crystal; theory; highest polar longitudinal frequency [cm-1]
vacancy-ordered double perovskite Cs2TeI6; r2SCAN and r2SCAN+rVV10; 179